Task: estimate the DFT-r2SCAN result for Sc5MgPt4 (space group P4/mmm).
Answer: convex hull distance ΔE_hull 66 meV per atom, atomization energy per atom 5.52 eV atom⁻¹, DOS at EF 0.56 per eV per atom, band value of the electronic specific heat coefficient 13.1 mJ/(mol K²), ρ_calc 9.20 g/cm3 and formation energy per atom including spin-orbit coupling -1.045 eV atom⁻¹

Q: What does DFT-r2SCAN give for Hf3Co2Si3 (space group Cmcm)?
A: The convex hull distance ΔE_hull is 11 meV per atom, the atomization energy per atom is 6.13 eV atom⁻¹, the DOS at EF is 0.50 per eV per atom, the band value of the electronic specific heat coefficient is 9.52 mJ/(mol K²), the ρ_calc is 10.2 g/cm3 and the formation energy per atom including spin-orbit coupling is -0.818 eV atom⁻¹.

Q: What does DFT-r2SCAN give for TbBi2O4Cl (space group P4/mmm)?
A: The isochoric molar heat capacity at 50 K is 48.0 J/(mol K), the isochoric molar heat capacity at 100 K is 93.6 J/(mol K), the isochoric molar heat capacity at 200 K is 146.4 J/(mol K), the isochoric molar heat capacity at 298 K is 170.4 J/(mol K), the isochoric molar heat capacity at 600 K is 191.2 J/(mol K) and the isochoric molar heat capacity at 1000 K is 196.0 J/(mol K).

Q: What does PBEsol+DMFT give for PdNi2In (space group P4/mmm)?
A: The Sommerfeld constant is 28.368 mJ/(mol K²).

Q: What does DFT-r2SCAN give for Ca2Pd4InSb3 (space group P-4m2)?
A: The convex hull distance ΔE_hull is 45 meV per atom, the atomization energy per atom is 3.83 eV atom⁻¹, the DOS at EF is 0.47 per eV per atom, the band value of the electronic specific heat coefficient is 11.1 mJ/(mol K²), the ρ_calc is 7.37 g/cm3 and the formation energy per atom including spin-orbit coupling is -0.763 eV atom⁻¹.

Task: estimate the DFT-r2SCAN result for LaAu2 (space group P6/mmm).
Answer: convex hull distance ΔE_hull 0.0 meV per atom, atomization energy per atom 4.48 eV atom⁻¹, DOS at EF 0.72 per eV per atom, band value of the electronic specific heat coefficient 5.10 mJ/(mol K²), ρ_calc 12.14 g/cm3 and formation energy per atom including spin-orbit coupling -0.901 eV atom⁻¹

Task: estimate the PBEsol+DMFT result for NiAgAl2 (space group Imm2).
Answer: Sommerfeld constant 3.736 mJ/(mol K²)

Q: What does DFT-r2SCAN give for TiNi4Al3 (space group P4/mmm)?
A: The convex hull distance ΔE_hull is 24 meV per atom, the atomization energy per atom is 4.89 eV atom⁻¹, the DOS at EF is 0.53 per eV per atom, the band value of the electronic specific heat coefficient is 10.00 mJ/(mol K²) and the ρ_calc is 6.21 g/cm3.